Calculated properties

As measured, WSe2 (P63/mmc) has a density of 9.2 g/cm³. WSe2 (space group P-6m2) was studied in HSE06+D3, where its lattice constant a equals 3.266 Å, its lattice constant c equals 7.149 Å, its density equals 8.595 g/cm³, its mean distance to the nearest neighbour equals 2.515 Å, its shortest distance from Se to its first shell of neighbours equals 2.515 Å and its longest distance from Se to its first shell of neighbours equals 2.515 Å.
Experiment gives Ga2O3 (α, R-3c) a density of 6.44 g/cm³ (X-ray density). Experiment gives Ga2O3 (β, monoclinic, C2/m) a cohesive energy of 4.9031 eV per atom (0 K). Within r2SCAN, Ga₂O₃ (gallia) (space group Cmc2₁) is found to have an energy above hull of 98 meV/atom, a cohesive energy of 4.83 eV/atom and a density of 4.35 g/cm³.
Within r2SCAN+rVV10, R3̄m LaCuO₂(011̄2) covered by Fm3̄m La(111) (remark: this method failed a lab check: work of separation) is found to have a work of separation of 1.53 J/m².
NaCeOsH₆ (space group F4̄3m) was studied in r2SCAN, where its electron effective mass equals 33.00 m_e.
Within r2SCAN with HSE06 band edges, the N_Se defect in MgZnSeS (space group R3m) (remark: further charges may be stable) is found to have a unpaired electrons (charge 0) of 1 and a unpaired electrons (charge -1) of 0.00.
Within r2SCAN+rVV10, R-3m GeSb2Te4(0001) on P63/mmc SrIn2P2(0001) is found to have a shortest distance across of 3.23 Å and an interface dipole of -0.0452 eV.
Within r2SCAN, CaYCuSi₃ (space group Fmmm) is found to have a permittivity at 633 nm (ε1) of 6.8 and a permittivity at 633 nm (ε2) of 18.
Within r2SCAN+rVV10, Immm Li₂PdO₂(011) covered by I4/mcm Ta₂Si(101) (remark: this method failed a lab check: work of separation) is found to have a work of separation of 3.12 J/m².
ScIr2PdB (space group P4/mmm) was studied in r2SCAN, where its reflectance (450 nm) equals 47 %, its reflectance (550 nm) equals 55 %, its reflectance (633 nm) equals 55 % and its reflectance (650 nm) equals 54 %.
Within DD-RSH-CAM, the V_O defect in PbFCl-type neodymium oxide chloride (remark: further charges may be stable; 4f levels left out) is found to have a transition level above valence band (+2/+1) of 3.95 eV, a transition level below conduction band (+2/+1) of 3.29 eV, a transition level above valence band (+1/0) of 4.91 eV and a transition level below conduction band (+1/0) of 2.33 eV.
Fm3̄m HoS(100) covered by P6/mmm BaAg₅(101̄0) was studied in r2SCAN+rVV10, where its work of separation equals 1.18 J/m², its shortest distance across equals 2.53 Å and its contact potential equals 1.73 eV.
ordered PbGe₀.₂₅Sn₀.₇₅ (space group P4̄3m) was studied in mBEEF, where its volume equals 36.4 Å³/atom.
PoBiBr (space group P3m1) (uniaxial strain ∥ [112̄0]: +2%) was studied in r2SCAN+D3(BJ), where its volume equals 36.1 Å³/atom.
Within r2SCAN+rVV10 shifted to the HSE06 gap, Nd2GeCl2 (space group P-3m1) is found to have a refractive index at 589 nm (across c) of 1.46 and a refractive index at 589 nm (along c) of 3.22.
NbW8 (space group I4/mmm) was studied in r2SCAN, where its reflectance (450 nm) equals 52 %, its reflectance (550 nm) equals 56 %, its reflectance (633 nm) equals 58 % and its reflectance (650 nm) equals 58 %.
Within r2SCAN with spin–orbit coupling, electrons in KHoS2 (space group R-3m) is found to have a Seebeck coefficient at 300 K (doping 1e+18 per cm³) of -535 μV/K, a Seebeck coefficient at 300 K (doping 1e+19 per cm³) of -338 μV/K, a Seebeck coefficient at 300 K (doping 1e+20 per cm³) of -156 μV/K and a Seebeck coefficient at 300 K (doping 1e+21 per cm³) of -43 μV/K.
Sr₁₄Sn₃As₁₂ (space group R3) was studied in r2SCAN, where its powder d equals 57.4 pm/V, its largest d with pump and harmonic polarised alike equals 80.4 pm/V and its Miller ratio equals 0.095 pm/V.
NaCaYZn3O6 (space group P212121) (temperature: 300) was studied in Boltzmann equation in PET-MAD, on a structure that the potential relaxed and DFT didn't, where its mean lattice thermal conductivity at 300 K by the Boltzmann equation in a learned potential equals 2.09 W/(m K), its mean lattice thermal conductivity with one isotope of each element at 300 K by the Boltzmann equation in a learned potential equals 2.10 W/(m K), its mean width of the phonons, as a share of their frequency, at 300 K by the Boltzmann equation in a learned potential equals 4.04 %, its share of the lattice thermal conductivity that is tunnelling between modes at 300 K by the Boltzmann equation in a learned potential equals 37.40 %, its share of the heat-carrying phonons' scattering that is by four-phonon collisions at 300 K by the Boltzmann equation in a learned potential equals 10.6 % and its free path beyond which half of the heat is carried at 300 K by the Boltzmann equation in a learned potential equals 11.9 nm.
Within r2SCAN, FrIn(SO₄)₂ (space group C2/m) is found to have an energy above hull of 0.0 meV/atom, a density of 4.39 g/cm³ and a formation energy with spin-orbit coupling of -1.754 eV/atom.
Within r2SCAN+rVV10, BiSc₆Te₅ (space group C2/m) is found to have a calculated band gap with spin-orbit coupling of 0.00 eV.
Within PBEsol, Cd₂HgSeTe₂ (space group Cm) ([001]–[010] shear strain: +1.12%) is found to have a lowest optical phonon at the zone centre (negative if imaginary) of 26.78 cm⁻¹.
Within r2SCAN, SrPdIn2Sn (space group I4mm) is found to have a mean Bader charge (Sr) of 1.41 e, a mean Bader charge (Pd) of -1.00 e, a mean Bader charge (In) of 0.14 e and a mean Bader charge (Sn) of -0.70 e.
Ba₂PoF₂ (space group I4/mmm) was studied in r2SCAN+rVV10, where its energy above hull equals 0.0 meV/atom, its cohesive energy equals 5.04 eV/atom, its density equals 6.35 g/cm³ and its formation energy with spin-orbit coupling equals -3.261 eV/atom.
BaSr₂CaAu (space group P4/mmm) was studied in r2SCAN, where its reflectance (450 nm) equals 53 %, its reflectance (550 nm) equals 58 %, its reflectance (633 nm) equals 55 % and its reflectance (650 nm) equals 56 %.